DFT results

According to r²SCAN, TlVOF4 (P4) has a unit cell volume of 116.0 Å³ and a number of formula units Z of 1.

At the r²SCAN level, Sr₃MgGa (Cmcm, #63) shows a volume of the unit cell of 735.2 Å³ and a number of formula units Z of 4.

According to PET-MAD-S 1.6 (machine-learned potential), Cd₃SSe₂ (Immm, #71) has a unit-cell volume (Z = 2) of 264.0 Å³.

According to rev-vdW-DF2, Pb₂Si₃C₃Sn₂ (P3m1, #156) has a unit cell volume (Z = 1) of 186.6 Å³ and a volume per atom of 18.66 Å³.

According to PBEsol+D3(BJ), Mg₄S₂SeTe (Cm, #8) has a unit cell volume of 408.0 Å³ and a number of formula units Z of 2.

According to GGA-PBEsol, Pt3Co7 (Amm2) has a unit cell volume (20 atoms) of 238.4 Å³.

According to r2SCAN+rVV10, Rb₃Mg₂Cl₇ (I4/mmm, #139) has a cell volume of 639.4 Å³ and a number of formula units Z of 2.

According to r²SCAN, ScZnIn₂ (Ama2, #40) has a cell volume V (16 atoms) of 329.0 Å³.

At the PET-OMat-S (machine-learned potential) level, BaNiHfO₄ (I4mm, #107) shows a cell volume (Z = 2) of 189.7 Å³.

At the r²SCAN level, In2O3 (C2/m) shows a unit cell volume of 264.0 Å³, a number of formula units Z of 4 and a volume per atom of 13.20 Å³.

At the GGA-PBEsol level, Y₂InN₃ (C2/c, #15) shows a unit cell volume of 330.3 Å³, a number of atoms in the cell of 24 and a volume per atom of 13.76 Å³.

According to PET-OMat-S (machine-learned potential), ScInN₂ (P4/mmm, #123) has a volume of the conventional unit cell of 49.31 Å³ and a number of formula units Z of 1.

According to DFT-LDA, Hf2S (P63/mmc) has a unit cell volume of 110.5 Å³, a number of formula units Z of 2 and a volume per atom of 18.42 Å³.

At the MACE-MPA-0 (machine-learned potential) level, WV₂C (Cmcm, #63) shows a unit cell volume (Z = 4) of 184.1 Å³.

At the r²SCAN level, Tm₃ScS₆ (C2/m, #12) shows a cell volume V of 475.6 Å³ and a number of atoms in the cell of 20.

At the MACE-MPA-0+D3(BJ) (machine-learned potential) level, VOF2 (Imm2) (remark: doubtful: it relaxed to a cell whose proportions differ from the given one's by over 8%) shows a volume of the conventional unit cell (Z = 2) of 108.7 Å³.

At the MACE-MPA-0 (machine-learned potential) level, W₃ReMn₈ (P3m1, #156) shows a cell volume (Z = 1) of 148.8 Å³.

According to r²SCAN, Ra₃Bi₂O₇ (I4/mmm, #139) has a conventional cell volume (24 atoms) of 442.1 Å³.

According to r²SCAN, Al₆CuNi₅ (Immm, #71) has a unit cell volume of 334.1 Å³ and a number of formula units Z of 2.

According to HSE, Be4ZnTe5 (I-4m2) has a volume of the unit cell (20 atoms) of 471.5 Å³ and a volume per atom of 23.57 Å³.

At the BEEF-vdW level, PtIr (Pmmn, #59) shows a unit cell volume of 61.04 Å³ and a number of atoms in the cell of 4.

At the GGA-PBEsol level, Ti₃Ir₂CoInGaAl (Pm, #6) shows a cell volume V (9 atoms) of 134.1 Å³ and a volume per atom of 14.90 Å³.

According to r2SCAN+U, LaFeTeO6 (P-31c) has a unit-cell volume (18 atoms) of 245.2 Å³.

At the SevenNet-0 (machine-learned potential) level, InGaAl₂N₄ (Pm, #6) shows a unit cell volume (8 atoms) of 97.62 Å³.

According to PBE+D3(BJ), 3R-niobium(IV) sulfide (R3m, #160) has a conventional cell volume (hexagonal axes, Z = 3) of 166.1 Å³.

At the r²SCAN level, Hg₂Al (Cmmm, #65) shows a unit cell volume of 268.6 Å³, a number of atoms in the cell of 12 and a volume per atom of 22.38 Å³.

According to GGA-PBEsol, SrLaCuIn (F-43m) has a cell volume of 443.2 Å³, a number of atoms in the cell of 16 and a volume per atom of 27.70 Å³.

According to r²SCAN, NaPdF₃ (Pnma, #62) has a conventional cell volume of 292.8 Å³ and a number of formula units Z of 4.

At the CHGNet 0.3.0 (machine-learned potential) level, LaNiBN (P4/nmm, #129) shows a unit cell volume (Z = 2) of 104.4 Å³ and a volume per atom of 13.05 Å³.

At the PET-OMAD-S (machine-learned potential) level, LaRh3Ga2 (P6/mmm) shows a cell volume V of 102.6 Å³, a number of formula units Z of 1 and a volume per atom of 17.11 Å³.

At the MACE-MPA-0 (machine-learned potential) level, InB₃N₄ (P3m1, #156) (remark: doubtful: it relaxed to a cell whose proportions differ from the given one's by over 8%) shows a cell volume V of 64.83 Å³ and a number of atoms in the cell of 8.

At the MACE-MPA-0 (machine-learned potential) level, Ga3AlN4 (Cm) shows a unit cell volume of 183.1 Å³ and a number of atoms in the cell of 16.